At the r²SCAN+SOC level, Sb [Im-3m] shows a unit cell volume (2 atoms) of 53.78 Å³. At the r²SCAN level, Rb2RuO2F4 [C2/m, #12] shows a unit cell volume (Z = 2) of 292.0 Å³. According to r²SCAN, PbZnTe2 [R-3m, #166] has a conventional cell volume (hexagonal axes) of 345.5 Å³ and a number of formula units Z of 3. At the PBEsol level, Ta3NbCo4P4 [Pm, #6] shows a unit cell volume of 148.5 Å³ and a number of formula units Z of 1. According to r²SCAN, AlGaMgS4 [R3m] has a cell volume (hexagonal axes, 21 atoms) of 427.7 Å³ and a volume per atom of 20.37 Å³. According to SevenNet-l3i5 (machine-learned potential), CdHg4S5 [Imm2, #44] has a unit-cell volume of 539.1 Å³ and a number of formula units Z of 2. According to r²SCAN+D4, W2N3 (ditungsten trinitride) [P6_3/mmc, #194] has a unit cell volume (10 atoms) of 112.3 Å³. At the r²SCAN+rVV10 level, K4ZnAs2 [R-3m, #166] shows a cell volume (hexagonal axes, Z = 3) of 748.6 Å³ and a volume per atom of 35.65 Å³. According to HSE06, PbCd3SeS3 [Cm, #8] has a cell volume of 437.9 Å³ and a number of formula units Z of 2. At the r²SCAN+rVV10 level, InCu3S2 [C2/m, #12] shows a unit cell volume (Z = 4) of 415.8 Å³. At the r²SCAN level, LaIrSbO [P4/nmm, #129] shows a volume of the unit cell of 160.8 Å³, a number of atoms in the cell of 8 and a volume per atom of 20.10 Å³. According to PBEsol, Sn3PbTe4 [Pm-3m, #221] has a volume of the unit cell (Z = 1) of 252.8 Å³ and a volume per atom of 31.61 Å³. At the PET-MAD-S 1.6 (machine-learned potential) level, kotulskite (PdTe) [P63/mmc] shows a volume of the unit cell (4 atoms) of 87.60 Å³. According to r²SCAN+rVV10, C5H2Cl2N4 [P2_12_12_1, #19] has a unit cell volume (52 atoms) of 681.7 Å³. At the r²SCAN level, PrPa2O6 [P-3m1, #164] shows a volume of the conventional unit cell (Z = 1) of 125.3 Å³. At the r²SCAN+rVV10 level, Ga(CO3)F [P63/m] shows a volume of the unit cell of 151.8 Å³ and a number of atoms in the cell of 12.